Calculated properties

| formula | symmetry | system | functional | remark | calculated band gap Eg [eV] |
|---|---|---|---|---|---|
| Ti4GaSiC2 | P-6m2 | - | HISS | - | 0.0 |
| Cu2HfS2Se | C2/m | - | r2SCANh | - | 1.4 |
| Cs4Y2O4(O2) | C2/m | - | HSE06 | - | 4.0 |
| InSnF5 | Immm | +0.75% biaxial strain in the (001) plane | BEEF-vdW | - | 2.1 |
| Sr2AgGe2 | C2/m | (010) surface, 9.3 Å film | HISS | - | 0.0 |
| BaAg2F4 | Pnma | - | r2SCAN | - | 1.9 |
| SrAgSF | P4/nmm | - | HSE06 | - | 2.4 |
| HfTaNbC3 | P-3m1 | - | BLYP | - | 0.0 |
| K3Pr2PmO6 | C2/m | - | HSE06 | 4f levels left out | 5.1 |
| HfTaAsP | P-6m2 | - | r2SCAN | - | 0.0 |
| LuAgSe2 | P2_12_12_1 | - | HSE06 | - | 2.1 |
| Ca3Sn2S7 | Ima2 | - | HSE06 | - | 3.1 |
| Rb2Cu2O3 | Ima2 | - | r2SCAN+U | - | 0.0 |
| beta-gadolinium molybdate | P-42_1m | - | HSE06 | - | 5.1 |
| Tl2ReBr6 | P-1 | - | HSE06 | - | 2.5 |
| Pt3Ga | I4/mcm | - | PBEsol | - | 0.0 |
| BaErAgSe3 | Cmcm | - | HSE06 | 4f levels left out | 2.0 |
| B8O | P2_1/m | - | HSE06 | - | 3.4 |
| RhS2 (rhodium disulfide) | Pnma | - | r2SCAN | - | 0.4 |
| TlGeI3 | Pnma | - | HSE06 | - | 2.5 |
| C2HgN2S2 | C2/m | - | LDA | - | 2.2 |
| NaCuScCl6 | C2 | - | r2SCAN+U | - | 1.6 |
| HfZrS2Se2 | Cm | +3% uniaxial strain along [010] | HSE06+D3 | - | 1.4 |
| LiV4OF11 | P1 | - | HSE06 | - | 2.0 |